First-principles data

PET-OMat-S (machine-learned potential) gives NaAg$_2$InCl$_6$ (R3) a unit cell volume (hexagonal axes) of 760.8 Å³ and a number of atoms in the cell of 30.
DFT-PBE predicts that Si$_2$GeC (P$\bar{4}$m2) has a unit cell volume of 61.37 Å³ and a number of formula units Z of 1.
r2SCAN+U predicts that Cu2CoCl4 (I-42m) has a unit cell volume of 301.4 Å³, a number of atoms in the cell of 14 and a volume per atom of 21.53 Å³.
DFT-r2SCAN gives BaMg4Zn4 (P42/nmc) a unit cell volume (18 atoms) of 412.2 Å³.
DFT-PBEsol predicts that Al2PAs (R3m) has a unit cell volume (hexagonal axes) of 260.5 Å³ and a number of formula units Z of 3.
r2SCAN+rVV10 gives Hg$_3$AsSe$_4$Br (P6$_3$mc) a unit cell volume of 493.4 Å³ and a number of formula units Z of 2.
DFT-r2SCAN gives cubic perovskite RbHgF$_3$ a unit cell volume of 93.55 Å³ and a number of atoms in the cell of 5.
DFT-PBEsol gives L12 NbCo$_3$ a unit cell volume (4 atoms) of 46.28 Å³ and a volume per atom of 11.57 Å³.